tetragonal scheelite BiVO4 (I4_1/a) | evGW0 from r²SCAN | minimum vertical QP gap in eigenvalue-only self-consistent GW with fixed W (evGW0) 3.88 eV